| Formula | Symmetry | System | Theory | Remark | Result |
|---|---|---|---|---|---|
| ZrTa3Al2C2 | P3m1 | - | GGA-PBEsol | - | bulk modulus 186 GPa |
| O11P2SrTa2 | R-3m | n-type carriers | HSE06 + spin-orbit coupling | - | Seebeck coefficient at 900 K (doping 1e+18 per cm³) -697 μV/K; Seebeck coefficient at 900 K (doping 1e+19 per cm³) -500 μV/K; Seebeck coefficient at 900 K (doping 1e+20 per cm³) -311 μV/K; Seebeck coefficient at 900 K (doping 1e+21 per cm³) -172 μV/K |
| Pd3Sr2 | Immm | - | BEEF-vdW | - | volume 24.6 Å³/atom |
| ScAgAl | P-6m2 | - | r²SCAN | - | states at the Fermi level per eV per atom of its element (Sc 3d) 1.16; states at the Fermi level per eV per atom of its element (Ag 4d) 0.075; states at the Fermi level per eV per atom of its element (Al 3p) 0.37 |
| perovskite yttrium scandate | - | - | r²SCAN | - | electron self-trapping energy 0.48 eV; depth of the self-trapped electron's level 1.34 eV |
| As4CaLi2Zr | P4mm | (110) biaxial strain, ε_∥ = +1.5%, ε_⊥ = 0 | r²SCAN | - | mean distance to the nearest neighbour 2.699 Å; shortest distance from Ca to its first shell of neighbours 3.012 Å; longest distance from Ca to its first shell of neighbours 3.229 Å |
| F6TiU | Immm | - | HSE06 | - | sizes of the largest moments within atomic spheres (U) 2.47 μB; sizes of the largest moments within atomic spheres (Ti) 0.74 μB |
| SbSeI | Pnma | holes | r2SCAN + spin-orbit coupling | The undoped crystal's own electrons and holes change the coefficient by 10 μV/K or more up to 10¹⁸ per cm³ at 900 K, and the second set's often at heavier doping and lower temperature too. Those values hang on the gap, and on giving electrons and holes the same relaxation time. r2SCAN usually makes a gap too narrow. HSE06 gives these bands a gap of 1.81 eV | Seebeck coefficient at 600 K (doping 1e+18 per cm³) 752 μV/K; Seebeck coefficient at 600 K (doping 1e+19 per cm³) 553 μV/K; Seebeck coefficient at 600 K (doping 1e+20 per cm³) 355 μV/K; Seebeck coefficient at 600 K (doping 1e+21 per cm³) 160 μV/K |